r2SCANh run on pyrite-type MnSe2 (Pa-3) finished: calculated E_g = 1.6 eV
r2SCAN run on K2TeClF5 (P21/c) finished: stiffness matrix element C11 = 29.1 GPa, stiffness matrix element C12 = 17.6 GPa, stiffness matrix element C13 = 8.4 GPa, stiffness matrix element C22 = 30.8 GPa, stiffness matrix element C23 = 13.3 GPa, stiffness matrix element C33 = 37.0 GPa
r2SCAN run on trigonal Br₆IrKNa (P312) finished: ⟨μ_spin(Ir)⟩ including induced moments = 0.99 μB
r2SCAN run on D019 Fe₃Ga (10-10) surface finished: surface energy = 1.8 J m⁻²
r2SCAN run on cubic CoFeRhSi (F-43m) finished: atomic volume = 12 A^3/atom
r2SCAN with hybrid band edges run on Nb₀.₉Si₀.₁O₂.₄₅/GaN (remark: a learned potential made the glass; this method failed a lab check: barrier for electrons) finished: electron barrier height = 0.901 eV
LDA run on cubic AlFeNiTi (F-43m) finished: D(E) averaged from about 0.4 eV below to about 0.4 eV above E_F = 0.773 states/eV per atom, largest atomic spin magnetic moment = 0.000 μB
r2SCAN run on MoRh2Cu (P4/mmm) finished: calculated E_g = 0.0 eV